Crystal; Space group; Theory; Result
CmAuAl₄Ge₂; R-3m, rhombohedral; r2SCAN; site moments (Cm) 6.84 μB
Y₂Nb₂GeSi; P4mm, tetragonal; r2SCAN; site moments (Nb) 0.06 μB
Cs₂AcPu₂O₇; I4/mmm, tetragonal; r2SCAN+U; site moments (Pu) 3.08 μB
FeCoGe₄; Cmmm, orthorhombic; r2SCAN; "site moments (Fe) 0.82 μB; site moments (Co) 0.55 μB"
Mg₂NiPd; P4/mmm, tetragonal; r2SCAN; site moments (Ni) 0.40 μB
La₃CoO₆; Cmc2₁, orthorhombic; r2SCAN+U; site moments (Co) 2.78 μB
NaCrSnF₆; P-31c, trigonal; r2SCAN+U; site moments (Cr) 2.42 μB
V₃FeRu₄; R-3m, rhombohedral; r2SCAN; site moments (Fe) 3.29 μB